Sc6CuSb2 (P-62m) | DFT-r2SCAN | energy above hull: 22 meV/atom | cohesive energy: 4.33 eV/atom | states at Fermi level: 0.67 per eV per atom | unenhanced Sommerfeld coefficient: 14.22 mJ/(mol K²) | density: 4.76 g/cm³ | formation energy with spin-orbit coupling: -0.645 eV/atom
ZrAgZnSn (No. 47) | DFT-r2SCAN | energy above hull: 40 meV/atom | cohesive energy: 3.61 eV/atom | states at Fermi level: 0.33 per eV per atom | unenhanced Sommerfeld coefficient: 3.08 mJ/(mol K²) | density: 8.34 g/cm³ | formation energy with spin-orbit coupling: -0.285 eV/atom
VNiAu (No. 107) | DFT-r2SCAN | energy above hull: 85 meV/atom | cohesive energy: 4.36 eV/atom | states at Fermi level: 0.49 per eV per atom | unenhanced Sommerfeld coefficient: 3.45 mJ/(mol K²) | density: 12.3 g/cm³ | formation energy with spin-orbit coupling: -0.137 eV/atom
VGe (No. 198) | DFT-r2SCAN | energy above hull: 75 meV/atom | cohesive energy: 4.54 eV/atom | states at Fermi level: 0.46 per eV per atom | unenhanced Sommerfeld coefficient: 2.16 mJ/(mol K²) | density: 7.23 g/cm³
Zr2Rh5AlB2 (No. 127) | DFT-r2SCAN | energy above hull: 48 meV/atom | cohesive energy: 6.38 eV/atom | states at Fermi level: 0.36 per eV per atom | unenhanced Sommerfeld coefficient: 8.5 mJ/(mol K²) | density: 9.22 g/cm³
Sc2NiCu (No. 123) | DFT-r2SCAN | energy above hull: 9 meV/atom | cohesive energy: 4.51 eV/atom | states at Fermi level: 0.71 per eV per atom | unenhanced Sommerfeld coefficient: 6.64 mJ/(mol K²) | density: 5.42 g/cm³
CrPd6Cu3 (P21/m) | DFT-r2SCAN | energy above hull: 42 meV/atom | cohesive energy: 4.07 eV/atom | states at Fermi level: 0.71 per eV per atom | unenhanced Sommerfeld coefficient: 16.8 mJ/(mol K²) | density: 10.53 g/cm³
Sc2CuZn (No. 63) | DFT-r2SCAN | energy above hull: 3 meV/atom | cohesive energy: 3.69 eV/atom | states at Fermi level: 0.50 per eV per atom | unenhanced Sommerfeld coefficient: 4.72 mJ/(mol K²) | density: 5.14 g/cm³
FeZn6 (No. 225) | DFT-r2SCAN | energy above hull: 31 meV/atom | cohesive energy: 1.91 eV/atom | states at Fermi level: 0.24 per eV per atom | unenhanced Sommerfeld coefficient: 3.92 mJ/(mol K²) | density: 7.33 g/cm³
AgPt2Se4 (No. 227) | DFT-r2SCAN | energy above hull: 61 meV/atom | cohesive energy: 3.81 eV/atom | states at Fermi level: 0.63 per eV per atom | unenhanced Sommerfeld coefficient: 10.29 mJ/(mol K²) | density: 8.65 g/cm³ | formation energy with spin-orbit coupling: -0.322 eV/atom
PtAs (P-3m1) | DFT-r2SCAN | energy above hull: 54 meV/atom | cohesive energy: 4.67 eV/atom | states at Fermi level: 0.36 per eV per atom | unenhanced Sommerfeld coefficient: 1.68 mJ/(mol K²) | density: 11.56 g/cm³ | formation energy with spin-orbit coupling: -0.376 eV/atom
Na3MnCr2Se6 (No. 12) | DFT-r2SCAN | energy above hull: 9 meV/atom | cohesive energy: 3.45 eV/atom | states at Fermi level: 0.28 per eV per atom | unenhanced Sommerfeld coefficient: 8.0 mJ/(mol K²) | density: 4.63 g/cm³
La2TiPt3Ge4 (No. 115) | DFT-r2SCAN | energy above hull: 46 meV/atom | cohesive energy: 5.52 eV/atom | states at Fermi level: 0.43 per eV per atom | unenhanced Sommerfeld coefficient: 10.2 mJ/(mol K²) | density: 10.12 g/cm³ | formation energy with spin-orbit coupling: -1.004 eV/atom
Mg4AuZn (I422) | DFT-r2SCAN | energy above hull: 47 meV/atom | cohesive energy: 2.24 eV/atom | states at Fermi level: 0.30 per eV per atom | unenhanced Sommerfeld coefficient: 4.32 mJ/(mol K²) | density: 5.09 g/cm³ | formation energy with spin-orbit coupling: -0.294 eV/atom
LaAgAl (Imm2) | DFT-r2SCAN | energy above hull: 0.0 meV/atom | cohesive energy: 3.90 eV/atom | states at Fermi level: 0.53 per eV per atom | unenhanced Sommerfeld coefficient: 3.75 mJ/(mol K²) | density: 6.26 g/cm³
CaLa14Al (No. 123) | DFT-r2SCAN | energy above hull: 44 meV/atom | cohesive energy: 3.82 eV/atom | states at Fermi level: 1.24 per eV per atom | unenhanced Sommerfeld coefficient: 46.9 mJ/(mol K²) | density: 5.79 g/cm³
Ag3IrCl7 (Cm) | r2SCAN+rVV10 | energy above hull: 49 meV/atom | cohesive energy: 3.04 eV/atom | states at Fermi level: 0.44 per eV per atom | unenhanced Sommerfeld coefficient: 11.3 mJ/(mol K²) | density: 5.02 g/cm³ | formation energy with spin-orbit coupling: -0.656 eV/atom
Mn7Fe3 (No. 4) | DFT-r2SCAN | energy above hull: 94 meV/atom | cohesive energy: 3.57 eV/atom | states at Fermi level: 0.71 per eV per atom | unenhanced Sommerfeld coefficient: 16.8 mJ/(mol K²) | density: 6.80 g/cm³
Zr3Cu2Zn9 (No. 71) | DFT-r2SCAN | energy above hull: 24 meV/atom | cohesive energy: 2.99 eV/atom | states at Fermi level: 0.40 per eV per atom | unenhanced Sommerfeld coefficient: 13.0 mJ/(mol K²) | density: 7.62 g/cm³
HfTiC (C2/m) | DFT-r2SCAN | energy above hull: 72 meV/atom | cohesive energy: 6.92 eV/atom | states at Fermi level: 0.56 per eV per atom | unenhanced Sommerfeld coefficient: 3.93 mJ/(mol K²) | density: 8.82 g/cm³ | formation energy with spin-orbit coupling: -0.698 eV/atom
Ta6Mn5Ru (No. 71) | DFT-r2SCAN | energy above hull: 0.0 meV/atom | cohesive energy: 6.03 eV/atom | states at Fermi level: 0.22 per eV per atom | unenhanced Sommerfeld coefficient: 6.4 mJ/(mol K²) | density: 14.05 g/cm³ | formation energy with spin-orbit coupling: -0.196 eV/atom
MgPt9Sb2 (No. 123) | DFT-r2SCAN | energy above hull: 59 meV/atom | cohesive energy: 5.17 eV/atom | states at Fermi level: 0.37 per eV per atom | unenhanced Sommerfeld coefficient: 10.6 mJ/(mol K²) | density: 17.36 g/cm³ | formation energy with spin-orbit coupling: -0.306 eV/atom
Ni5SbP (No. 123) | DFT-r2SCAN | energy above hull: 5 meV/atom | cohesive energy: 4.49 eV/atom | states at Fermi level: 0.73 per eV per atom | unenhanced Sommerfeld coefficient: 12.04 mJ/(mol K²) | density: 8.70 g/cm³ | formation energy with spin-orbit coupling: -0.316 eV/atom
Zr2FeAl3 (No. 194) | DFT-r2SCAN | energy above hull: 0.0 meV/atom | cohesive energy: 4.98 eV/atom | states at Fermi level: 0.59 per eV per atom | unenhanced Sommerfeld coefficient: 8.34 mJ/(mol K²) | density: 5.20 g/cm³
RhPtGe2 (No. 26) | DFT-r2SCAN | energy above hull: 0.0 meV/atom | cohesive energy: 5.28 eV/atom | states at Fermi level: 0.16 per eV per atom | unenhanced Sommerfeld coefficient: 1.52 mJ/(mol K²) | density: 11.7 g/cm³ | formation energy with spin-orbit coupling: -0.548 eV/atom
MgRuB (Fddd) | DFT-r2SCAN | energy above hull: 23 meV/atom | cohesive energy: 5.01 eV/atom | states at Fermi level: 0.22 per eV per atom | unenhanced Sommerfeld coefficient: 1.59 mJ/(mol K²) | density: 5.78 g/cm³
LaCeBr4 (No. 10) | r2SCAN+rVV10 | energy above hull: 104 meV/atom | cohesive energy: 4.34 eV/atom | states at Fermi level: 0.67 per eV per atom | unenhanced Sommerfeld coefficient: 9.48 mJ/(mol K²) | density: 5.03 g/cm³
Sr3Pd6PtB2 (No. 166) | DFT-r2SCAN | energy above hull: 3 meV/atom | cohesive energy: 4.65 eV/atom | states at Fermi level: 0.19 per eV per atom | unenhanced Sommerfeld coefficient: 5.5 mJ/(mol K²) | density: 8.83 g/cm³ | formation energy with spin-orbit coupling: -0.633 eV/atom
CaAl2Si2 (No. 194) | DFT-r2SCAN | energy above hull: 35 meV/atom | cohesive energy: 4.04 eV/atom | states at Fermi level: 0.15 per eV per atom | unenhanced Sommerfeld coefficient: 1.75 mJ/(mol K²) | density: 2.36 g/cm³ [lab value: CaAl2Si2 (CaAl2Si2 type, P-3m1): Sommerfeld coefficient 0.52 mJ/(mol K²) (relaxation calorimetry)]
MgMnPt6 (No. 123) | DFT-r2SCAN | energy above hull: 0.0 meV/atom | cohesive energy: 5.45 eV/atom | states at Fermi level: 0.76 per eV per atom | unenhanced Sommerfeld coefficient: 14.40 mJ/(mol K²) | density: 17.25 g/cm³ | formation energy with spin-orbit coupling: -0.545 eV/atom
VNi8 (No. 139) | DFT-r2SCAN | energy above hull: 8 meV/atom | cohesive energy: 4.75 eV/atom | states at Fermi level: 0.99 per eV per atom | unenhanced Sommerfeld coefficient: 20.97 mJ/(mol K²) | density: 9.03 g/cm³
GdNi2O4 (No. 227) | DFT-r2SCAN | energy above hull: 197 meV/atom | cohesive energy: 5.42 eV/atom | states at Fermi level: 0.56 per eV per atom | unenhanced Sommerfeld coefficient: 9.24 mJ/(mol K²) | density: 6.88 g/cm³